Formula & Space group & Case & experiment & Functional & Remark & Refractive index (RI) & Double refraction \\
\hline
scheelite SrWO4 & I41/a & - & refractive index = 1.8853 (scheelite, single crystal, at 589.3 nm, along c, minimum deviation prism) & PBE0 & of the electrons alone, at long wavelengths & 1.78 & 0.00603 \\
weissbergite (TlSbS$_2$) & - & on the r2SCAN+rVV10 structure & - & r²SCAN+rVV10 with independent particles and r²SCAN+rVV10's gap & at long wavelengths & 3.18 & 0.536 \\
Cu4B4TeSe7 & P1 & - & - & HSE06, of the electrons alone, at long wavelengths & - & 2.794 & 0.081 \\
Mn4Nb2O9 & P-3c1 & - & - & HSE06+D3 & D3 may have made this false; of the electrons alone, at long wavelengths & 2.16 & 0.0792 \\